Calculated properties

HSE06 + SOC predicts that Ge/ZnCdS (81.25% Zn) on ZnS₀.₇₅Te₀.₂₅(110) (remark: this method failed a lab check: barrier for electrons) has a conduction band lineup (second layer measured from the first layer) of 0.067 eV.